DFT results

crystal	symmetry	functional	remark	energy of mixing from TiSe and CrSe in the P63/mmc structure [meV/atom]
TiCrSe2	P-31m	PBEsol+SOC	doubtful: the cell and its end members may not have kept one structure	33.03